First-principles data

- KZn2F5 [Cmmm]: hybrid DFT (HSE06) calculated smallest valence-to-conduction band separation at the same k-point 7.41 eV
- Ca [No. 194]: DFT (r2SCAN) ρ<sub>ph</sub>(300 K) along the best-conducting direction (r2SCAN) 7.71 μΩ cm, r2SCAN electrical resistivity anisotropy ratio (max/min) 1.42, phonon-limited resistivity at 77 K from the Ziman formula (r2SCAN) 1.77 μΩ cm, phonon-limited temperature coefficient of resistivity α (r2SCAN, 300 K) 0.35 % per K, Drude relaxation time at 300 K (r2SCAN) 37.6 fs, Drude plasma frequency calculated with r2SCAN 3.68 eV
- Cs<sub>2</sub>RbI<sub>3</sub> [No. 164]: r2SCAN+D3(BJ) formation energy -2.0 eV per atom
- GeSiHI [No. 156]: derived from G0W0 from r2SCAN (with r2SCAN's spin-orbit coupling added) calculated G0W0+SOC band-gap mismatch relative to a target of 1.7 eV 0.19 eV
- HfSiC<sub>2</sub> [No. 186]: PET-OMAD-S (machine-learned potential) lowest zone-centre optic mode frequency (negative when imaginary) 46.01 1/cm
- Ca<sub>2</sub>PI [No. 166]: DFT (PBEsol) lowest zone-centre optic mode frequency (negative when imaginary) 70.63 1/cm, average lattice thermal conductivity at 300 K 2.490 W/m-K, lattice thermal conductivity perpendicular to the c axis at 300 K 2.888 W/m-K, lattice thermal conductivity κ<sub>L</sub> along c at 300 K 1.692 W/m-K, isotopically pure lattice thermal conductivity κ<sub>pure</sub> at 300 K, averaged over x, y and z 2.499 W/m-K
- MnFe<sub>2</sub>TcO<sub>6</sub> [No. 7]: r2SCAN+U calculated density 5.63 g/cm³, formation energy with respect to competing phases 31 meV atom⁻¹
- OsAl<sub>2</sub> [No. 139], -1% equibiaxial strain in (110): DFT (PBEsol) modulus of rigidity (Hill average) 157.6 GPa, isotropic Young's modulus in the Voigt–Reuss–Hill (VRH) scheme 379.8 GPa, strain energy E<sub>s</sub> 4.082 meV atom⁻¹, average in-plane stress (tensile positive) -4.825 GPa, ν<sub>H</sub> 0.205
- CuInS<sub>2</sub> [No. 166]: MS2 calculated E<sub>g</sub> 1.4 eV [measured: CuInS2 (phase not stated): band gap = 1.45 eV (photocathode material)]
- BiInSe<sub>3</sub> [No. 160], 2D sheet, 2L: PET-OMAD-S+D3(BJ) (machine-learned potential) cleavage energy 0.7 J/m2
- MgPdP [P-62m]: DFT (r2SCAN) volume 16 Å^3/atom
- KNa(IO3)2 [P21]: DD-r2SCANH with spin-orbit coupling DD-r²SCANH direct–fundamental gap difference E<sub>g</sub>,dir − E<sub>g</sub> 0.07 eV